DFT-r2SCAN predicts that V6PdSi (#200) has an orbital-resolved DOS at EF for V 3d (eV⁻¹ per V atom) of 1.35, an orbital-resolved DOS at EF for Pd 4d (eV⁻¹ per Pd atom) of 0.40 and an orbital-resolved DOS at EF for Si 3p (eV⁻¹ per Si atom) of 0.23.
DFT-r2SCAN gives ScSb (#221) an orbital-resolved DOS at EF for Sc 3d (eV⁻¹ per Sc atom) of 1.03, an orbital-resolved DOS at EF for Sb 5s (eV⁻¹ per Sb atom) of 0.014 and an orbital-resolved DOS at EF for Sb 5p (eV⁻¹ per Sb atom) of 0.36.
DFT-r2SCAN predicts that BaSr2Al5 (#194) has an orbital-resolved DOS at EF for Ba 5d (eV⁻¹ per Ba atom) of 0.28, an orbital-resolved DOS at EF for Sr 4d (eV⁻¹ per Sr atom) of 0.46 and an orbital-resolved DOS at EF for Al 3p (eV⁻¹ per Al atom) of 0.31.
DFT-r2SCAN predicts that Rh2HfIn (#139) has an orbital-resolved DOS at EF for Rh 4d (eV⁻¹ per Rh atom) of 0.24, an orbital-resolved DOS at EF for Hf 5d (eV⁻¹ per Hf atom) of 0.32, an orbital-resolved DOS at EF for In 5s (eV⁻¹ per In atom) of 0.014 and an orbital-resolved DOS at EF for In 5p (eV⁻¹ per In atom) of 0.22.
DFT-r2SCAN predicts that Ho5Ru19P12 (#189) has an orbital-resolved DOS at EF for Ho 5d (eV⁻¹ per Ho atom) of 0.35, an orbital-resolved DOS at EF for Ru 4d (eV⁻¹ per Ru atom) of 0.56 and an orbital-resolved DOS at EF for P 3p (eV⁻¹ per P atom) of 0.12.
DFT-r2SCAN gives LaEu2Pt3Pb3 (#38) an orbital-resolved DOS at EF for La 5d (eV⁻¹ per La atom) of 0.75, an orbital-resolved DOS at EF for La 4f (eV⁻¹ per La atom) of 0.093, an orbital-resolved DOS at EF for Eu 5d (eV⁻¹ per Eu atom) of 0.55, an orbital-resolved DOS at EF for Eu 4f (eV⁻¹ per Eu atom) of 1.61, an orbital-resolved DOS at EF for Pt 5d (eV⁻¹ per Pt atom) of 0.23 and an orbital-resolved DOS at EF for Pb 6s (eV⁻¹ per Pb atom) of 0.024.
DFT-r2SCAN gives MgAg2In (P4/mmm) an orbital-resolved DOS at EF for Ag 4d (eV⁻¹ per Ag atom) of 0.035, an orbital-resolved DOS at EF for In 5s (eV⁻¹ per In atom) of 0.14 and an orbital-resolved DOS at EF for In 5p (eV⁻¹ per In atom) of 0.40.
DFT-r2SCAN gives Ca2MgPt2Ga3 (#8) an orbital-resolved DOS at EF for Ca 3d (eV⁻¹ per Ca atom) of 0.33, an orbital-resolved DOS at EF for Pt 5d (eV⁻¹ per Pt atom) of 0.20, an orbital-resolved DOS at EF for Ga 4s (eV⁻¹ per Ga atom) of 0.055 and an orbital-resolved DOS at EF for Ga 4p (eV⁻¹ per Ga atom) of 0.50.
DFT-r2SCAN gives MgFeRh (#129) an orbital-resolved DOS at EF for Fe 3d (eV⁻¹ per Fe atom) of 0.30 and an orbital-resolved DOS at EF for Rh 4d (eV⁻¹ per Rh atom) of 0.29.
DFT-r2SCAN gives FeCo15Ni4 (#123) an orbital-resolved DOS at EF for Fe 3d (eV⁻¹ per Fe atom) of 0.67, an orbital-resolved DOS at EF for Co 3d (eV⁻¹ per Co atom) of 0.73 and an orbital-resolved DOS at EF for Ni 3d (eV⁻¹ per Ni atom) of 0.66.
DFT-r2SCAN predicts that Rh3PtZn4 (#123) has an orbital-resolved DOS at EF for Rh 4d (eV⁻¹ per Rh atom) of 0.63, an orbital-resolved DOS at EF for Pt 5d (eV⁻¹ per Pt atom) of 0.17 and an orbital-resolved DOS at EF for Zn 3d (eV⁻¹ per Zn atom) of 0.016.
DFT-r2SCAN predicts that LaSnOS2 (P4/nmm) has an orbital-resolved DOS at EF for La 5d (eV⁻¹ per La atom) of 0.016, an orbital-resolved DOS at EF for La 4f (eV⁻¹ per La atom) of 0.006, an orbital-resolved DOS at EF for Sn 5s (eV⁻¹ per Sn atom) of 0.27, an orbital-resolved DOS at EF for Sn 5p (eV⁻¹ per Sn atom) of 0.15, an orbital-resolved DOS at EF for O 2p (eV⁻¹ per O atom) of 0.028 and an orbital-resolved DOS at EF for S 3p (eV⁻¹ per S atom) of 0.28.